Calculated properties

PET-OMAD-S (machine-learned potential) predicts that tetragonal Ga3AlP4 in No. 115 has an elastic stiffness coefficient c44 of 57.18 GPa, a Poisson's ratio νH in the Hill approximation of 0.266, a hardness (Vickers, empirical estimate) of 6.647 GPa, a vL (polycrystal) of 6.108 km s⁻¹, an aggregate shear-wave velocity VS of 3.449 km s⁻¹ and a Debye temperature (elastic) of 419.4 K.
DFT (PBEsol) gives tetragonal GaCu2 in No. 139 an elastic stiffness coefficient c44 of 74.02 GPa.
SevenNet-l3i5 (machine-learned potential) predicts that MoRuCo2 in P4/mmm has an elastic stiffness coefficient c44 of 145.2 GPa, a Poisson's ratio νH in the Hill approximation of 0.353, a vL (polycrystal) of 6.071 km s⁻¹, an aggregate shear-wave velocity VS of 2.896 km s⁻¹ and a Debye temperature (elastic) of 417.4 K.
DFT (PBEsol) gives SiSn in P-6m2 (+0.75% biaxial strain in the (0001) plane) an elastic stiffness coefficient c44 of 27.77 GPa, a strain energy per atom of 1.279 meV atom⁻¹, an average of the two in-plane principal stresses (tension taken as positive) of 1.051 GPa, a Poisson's ratio νH in the Hill approximation of 0.248, a vL (polycrystal) of 4.841 km s⁻¹ and an aggregate shear-wave velocity VS of 2.804 km s⁻¹.
PET-OMAD-S (machine-learned potential) gives tetragonal Co2ZrSi2 in No. 139 (P = 10 GPa) an elastic stiffness coefficient c44 of 131.7 GPa, a Poisson's ratio νH in the Hill approximation of 0.274, a vL (polycrystal) of 7.447 km s⁻¹, an aggregate shear-wave velocity VS of 4.158 km s⁻¹ and a Debye temperature (elastic) of 593.6 K.
DFT (PBEsol) predicts that rock-salt YSe in Fm-3m has an elastic stiffness coefficient c44 of 14.07 GPa, a Poisson's ratio νH in the Hill approximation of 0.326, a vL (polycrystal) of 4.697 km s⁻¹, an aggregate shear-wave velocity VS of 2.389 km s⁻¹ and a Debye temperature (elastic) of 280.0 K.
SevenNet-l3i5 (machine-learned potential) gives hexagonal Mo2CSi in No. 187 an elastic stiffness coefficient c44 of 78.24 GPa, a Poisson's ratio νH in the Hill approximation of 0.314, a vL (polycrystal) of 6.339 km s⁻¹, an aggregate shear-wave velocity VS of 3.301 km s⁻¹ and a Debye temperature (elastic) of 471.0 K.
PET-OMat-S (machine-learned potential) predicts that trigonal HfMoN in No. 156 has an elastic stiffness coefficient c44 of 82.77 GPa, a Poisson's ratio νH in the Hill approximation of 0.297, a vL (polycrystal) of 5.511 km s⁻¹, an aggregate shear-wave velocity VS of 2.959 km s⁻¹ and a Debye temperature (elastic) of 410.3 K.
PET-OMAD-S (machine-learned potential) gives trigonal BeMgZnTe3 in No. 156 an elastic stiffness coefficient c44 of 15.76 GPa, a Poisson's ratio νH in the Hill approximation of 0.309, a vL (polycrystal) of 3.861 km s⁻¹, an aggregate shear-wave velocity VS of 2.030 km s⁻¹ and a Debye temperature (elastic) of 223.5 K.
PET-OMAD-S (machine-learned potential) predicts that CaRh2P2 in I4/mmm has an elastic stiffness coefficient c44 of 81.12 GPa, a Poisson's ratio νH in the Hill approximation of 0.270, a vL (polycrystal) of 6.007 km s⁻¹, an aggregate shear-wave velocity VS of 3.371 km s⁻¹ and a Debye temperature (elastic) of 450.4 K.
PET-OMAD-S (machine-learned potential) predicts that PbMgSeTe in R3m has an elastic stiffness coefficient c44 of 30.49 GPa, a Poisson's ratio νH in the Hill approximation of 0.280, a vL (polycrystal) of 3.479 km s⁻¹, an aggregate shear-wave velocity VS of 1.922 km s⁻¹ and a Debye temperature (elastic) of 212.9 K.
DFT (LDA) predicts that L21 ScCu2In has an elastic stiffness coefficient c44 of 83.90 GPa, a Poisson's ratio νH in the Hill approximation of 0.306, a vL (polycrystal) of 5.000 km s⁻¹, an aggregate shear-wave velocity VS of 2.641 km s⁻¹ and a Debye temperature (elastic) of 354.5 K.